With DFT-PBEsol, we obtain for TiN/2.75 nm HfO2/0.4 nm SiO2 (cap plane: 1 Sc, O-plane vacancies: 3, contact-plane vacancies: 4, 2nd plane: 1 C) a W_sep of 8.62 J/m2.

Calculations on the CoSi2–Si junction (type A, Ir layer first, Al fraction 1/3 in atomic layer 0, doping density N = 3 × 10²⁰ cm⁻³) with PBE yield a W_sep of 2.53 J/m2, a Fermi level depth in the slab's bands of 0.011 eV and a log10 of the p-type contact resistance-area product of -8.38 Ω cm².

With DFT-PBEsol, we obtain for the Ca/Ge(110) interface with an interlayer of 3 atomic layers of ZnS a W_sep of 1.15 J/m2.

Calculations on NbN/HfO2(1.4 nm)/SiO2(0.8 nm) (cap plane: 1 Al, O plane: 3 N, contact plane: 4 Re, 2nd plane: 4 C) with DFT-PBE yield a W_sep of 6.91 J/m2.